ErBi2O4Br (P4/mmm), holes; HSE; highest power factor over relaxation time (300 K): 12 ×10¹⁰ W/(m K² s); highest power factor over relaxation time (600 K): 35 ×10¹⁰ W/(m K² s); highest power factor over relaxation time (900 K): 55 ×10¹⁰ W/(m K² s)
Ga$_{3}$RuLa$_{3}$Ge$_{2}$ (No. 189); r²SCAN; interband ε2 (3 eV): 20; interband ε2 (5 eV): 7.2
NiK$_{2}$O$_{2}$ (No. 139); r2SCAN+U; shear modulus: 16 GPa; Young's modulus: 42 GPa
T2-MgAl2C2 (P-3m1), B on C's site; r2SCAN with HSE06 band edges; zero phonon line (electron capture at charge 0): 1.84 eV; relaxation energy (electron capture at charge 0): 0.39 eV; mean phonon energy (electron capture at charge 0): 65 meV; lower bound on the Huang Rhys factor (electron capture at charge 0): 6.0; classical barrier to nonradiative capture (electron capture at charge 0): 1.37 eV; emission peak if radiative (electron capture at charge 0): 1.45 eV
PuI$_{2}$Cl$_{6}$ (No. 15); r2SCAN+rVV10; electrons per atom (filled shells, Pu 6d): 2.1; electrons per atom (filled shells, Pu 5f): 4.9; band centre from the valence band top (filled shells, Pu 5f): -2.06 eV; electrons per atom (filled shells, I 5p): 4.7; band centre from the valence band top (filled shells, I 5p): -1.58 eV; electrons per atom (filled shells, Cl 3p): 5.2
W$_{2}$ErLiO$_{8}$ (No. 13); r²SCAN; mean Bader basin volume (Li): 3.4 Å³; mean Bader basin volume (Er): 12.6 Å³; mean Bader basin volume (W): 9.0 Å³; mean Bader basin volume (O): 13.7 Å³
RuMn$_{4}$Nb (No. 216); r²SCAN; reflectance (450 nm): 59 %; reflectance (550 nm): 63 %; reflectance (633 nm): 62 %; reflectance (650 nm): 62 %
C$_{12}$H$_{15}$Cl$_{3}$NO$_{5}$P (No. 4); r2SCAN+rVV10; electrons per atom (filled shells, O 2p): 4.6; band centre from the valence band top (filled shells, O 2p): -3.28 eV; electrons per atom (filled shells, N 2p): 3.2; band centre from the valence band top (filled shells, N 2p): -4.44 eV; electrons per atom (filled shells, Cl 3p): 5.0; band centre from the valence band top (filled shells, Cl 3p): -3.03 eV